Compound, Space group, Case, Method, Result
TiIrGe, P6_3/mmc, -, GGA-PBEsol, resistivity at 300 K 19.3 μΩ cm
ZnCd2C3N6, C2/m, (010) in-plane biaxial strain of +1%, r2SCAN+D3(BJ)-ATM, static dielectric constant 14.0
CsGaAsH, P3m1, -, DFT-LDA, formation energy -0.42 eV per atom
Sr2YGaTe5, Cmc2_1, "neutral Te vacancy defect (VTe), under Te-rich growth conditions, 4a site at x = 0, y = 0.5, z = 0.92", r2SCAN+rVV10, formation energy 1.86 eV
Cu5MnF12, C2/m, -, r2SCAN+U, energy above hull 9 meV/atom; density 4.78 g/cm³
Ru2Pt3, R-3m, "(0001)-oriented surface, terminated by Pt over Ru", r2SCAN meta-GGA, work function 5.31 eV
KZnSb, P6_3/mmc, "(11-20)-oriented surface, 9.0 Å thick film", PET-OMat-S (machine-learned potential), surface energy 0.34 J/m²
chalcopyrite MgGeP2(100) deposited on tetragonal CuBSe2(101), -, -, r2SCAN+rVV10 with HSE06 band edges, valence offset (film less substrate) 0.02 eV; conduction offset (film less substrate) -0.24 eV